DFT results

- CaV(BO3)2 (P-1): r2SCAN+U specific heat at constant volume at 298 K 0.753 kJ/(kg K)